Computed values

| Formula | Case | Theory | Remark | Result | experiment |
|---|---|---|---|---|---|
| Fd-3m LiGa(111) on Fm-3m K2O(111), fit 3 | - | r2SCAN+rVV10 with HSE06 band edges | this method failed a lab check: a barrier's change between two metals on one substrate | n-type SBH 1.30 eV; p-type SBH 1.92 eV | - |
| TiSi on Si(111), with segregated As | - | r2SCAN with HSE06 band edges | this method failed its lab check | n-type SBH 0.28 eV; p-type SBH 0.84 eV | - |
| Mg2Cu/α-Ga2O3(0001) contact | - | r2SCAN with HSE06 band edges | this method failed its lab check | n-type SBH -0.75 eV; p-type SBH 5.37 eV | - |
| W dopant on the interfacial Mo site of the MoSi2(110)/Si(001) contact | 1.12 × 10¹⁴ atoms per square centimeter | hybrid DFT (HSE06) | an idealized interface; the same calculation in r2SCAN failed its lab check | electron barrier height 0.81 eV; p-type Schottky barrier height 0.34 eV | - |
| F-43m GaSb(111)A with a Cmcm SrSn(010) overlayer | - | r2SCAN+rVV10 with HSE06 band edges | this method failed a lab check: a barrier's change between two metals on one substrate | n-type SBH 0.41 eV; p-type SBH 0.21 eV | - |
| Sn(100)–YPO4(100) (zircon type) interface | - | r2SCAN+rVV10 with HSE06 band edges | - | n-type SBH 3.50 eV | - |
| MoSSe monolayer (S side down) in contact with Fe(110) | - | r2SCAN+rVV10 with HSE06 band edges | this method failed a lab check: a barrier's change between two contacts, against spectra | n-type SBH 0.64 eV; p-type SBH 1.307 eV | - |
| Cr(110) on PbF2(110) (fluorite structure) | - | r2SCAN+rVV10 with HSE06 band edges | - | n-type SBH 2.12 eV | - |
| Ti/CdZnTe2(001) contact | - | r2SCAN with HSE06 band edges | this method failed a lab check: a barrier's change between two contacts on one III–V crystal; this method failed a lab check: a barrier's change between two nitrides or other such compounds on Si or Ge | n-type SBH 0.90 eV; p-type SBH 0.58 eV | - |
| Cmc2_1 Ge2ON2(100) with a Cmcm Y3Ge4(001) overlayer | - | r2SCAN+rVV10 with HSE06 band edges | this method failed a lab check: a barrier's change between two metals on one substrate | n-type SBH 1.07 eV; p-type SBH 3.39 eV | - |
| Co/BeTe(001) contact | - | r2SCAN with HSE06 band edges | this method failed a lab check: a barrier's change between two contacts on one III–V crystal; this method failed a lab check: a barrier's change between two nitrides or other such compounds on Si or Ge | n-type SBH 2.15 eV; p-type SBH 0.261 eV | - |
| TaIr3 on Ge(111) | - | r2SCAN with HSE06 band edges | this method failed its lab check | n-type SBH 0.64 eV; p-type SBH 0.01 eV | - |
| P2_1/m HfS3(001) with a Fm-3m Cu(110) overlayer | - | r2SCAN+rVV10 with HSE06 band edges | this method failed a lab check: a barrier's change between two metals on one substrate | n-type SBH 0.557 eV; p-type SBH 1.38 eV | - |
| P63/mmc RhTe(10-10) on Fd-3m Si(110), fit 2 | - | r2SCAN+rVV10 with HSE06 band edges | this method failed a lab check: a barrier's change between two metals on one substrate | n-type SBH 0.645 eV; p-type SBH 0.470 eV | - |
| BNbO4 gate dielectric on GaN | - | r2SCAN with hybrid band edges | a learned potential made the glass; this method failed a lab check: barrier for electrons | electron barrier height 1.157 eV | - |
| Pd(001)–SnO(001) (litharge type) interface | - | r2SCAN+rVV10 with HSE06 band edges | - | n-type SBH 0.15 eV | - |
| GaSe monolayer in contact with Sn(100) | - | r2SCAN+rVV10 with HSE06 band edges | this method failed a lab check: a barrier's change between two contacts, against spectra | n-type SBH 0.886 eV; p-type SBH 2.102 eV | - |
| Ir(111)–SrO(110) (rock salt type) interface | - | r2SCAN+rVV10 with HSE06 band edges | - | n-type SBH 2.30 eV | - |
| NbCrN on 3C-SiC(001) | - | r2SCAN with HSE06 band edges | this method failed its lab check | n-type SBH 0.40 eV; p-type SBH 1.82 eV | - |
| amorphous Hf0.7Si0.3O2 on 4H-SiC | - | r2SCAN with hybrid band edges | a learned potential made the glass; this method failed a lab check: barrier for electrons | electron barrier height 1.307 eV | - |
| V3Si/BeTe(110) contact | - | r2SCAN with HSE06 band edges | this method failed a lab check: a barrier's change between two contacts on one III–V crystal; this method failed a lab check: a barrier's change between two nitrides or other such compounds on Si or Ge | n-type SBH 1.38 eV; p-type SBH 1.03 eV | - |
| C2/m Ga2O3(100) with a R-3m PdCoO2(01-12) overlayer | - | r2SCAN+rVV10 with HSE06 band edges | this method failed a lab check: a barrier's change between two metals on one substrate | n-type SBH 0.630 eV; p-type SBH 3.54 eV | PdCoO2 on Ga2O3 (β): Schottky barrier for electrons = 1.8 eV (approximate, Schottky diode) |
| Pnna SnWO4(010) with an I4/mmm ZrH2(112) overlayer | - | r2SCAN+rVV10 with HSE06 band edges | this method failed a lab check: a barrier's change between two metals on one substrate | n-type SBH 0.00369 eV; p-type SBH 1.77 eV | - |
| PtS2 monolayer in contact with ZrN(100) | - | r2SCAN+rVV10 with HSE06 band edges | the sheet didn't stay whole; this method failed a lab check: a barrier's change between two contacts, against spectra | n-type SBH 1.001 eV; p-type SBH 1.65 eV | - |
| phosphorene monolayer in contact with Ag(111) | - | r2SCAN+rVV10 with HSE06 band edges | this method failed a lab check: a barrier's change between two contacts, against spectra | n-type SBH 0.445 eV; p-type SBH 1.07 eV | - |
| VPt3/3C-SiC(001) contact | - | r2SCAN with HSE06 band edges | this method failed its lab check | n-type SBH 0.84 eV; p-type SBH 1.38 eV | - |
| Fm-3m HfO2(111) with a Fm-3m TiN(100) overlayer | - | r2SCAN+rVV10 with HSE06 band edges | this method failed a lab check: a barrier's change between two metals on one substrate | n-type SBH 0.615 eV; p-type SBH 4.82 eV | TiN on HfO2: Schottky barrier for electrons = 2.6 eV (polycrystalline ALD film); TiN on HfO2 (monoclinic): Schottky barrier for holes = 3.7 eV (film, insulator valence band edge below metal Fermi level, photoelectron spectroscopy) |
| Fm-3m TiN(100) on P21/c NdCuS2(110) | - | r2SCAN+rVV10 with HSE06 band edges | this method failed a lab check: a barrier's change between two metals on one substrate; 4f levels left out | n-type SBH 0.319 eV; p-type SBH 1.75 eV | - |
| TiZn2/AlSb(001) contact | - | r2SCAN with HSE06 band edges | this method failed its lab check | n-type SBH 0.86 eV; p-type SBH 0.71 eV | - |
| SnO monolayer in contact with RuAl(110) | - | r2SCAN+rVV10 with HSE06 band edges | the sheet didn't stay whole; this method failed a lab check: a barrier's change between two contacts, against spectra | n-type SBH 1.987 eV; p-type SBH 2.002 eV | - |
| P4_2/nmc HfO2(001) with a Fm-3m ThGe(100) overlayer | - | r2SCAN+rVV10 with HSE06 band edges | this method failed a lab check: a barrier's change between two metals on one substrate | n-type SBH 1.56 eV; p-type SBH 4.75 eV | - |
| Cd(0001)–YTaO4(−111) (M′-fergusonite type) interface | - | r2SCAN+rVV10 with HSE06 band edges | - | n-type SBH 1.47 eV | - |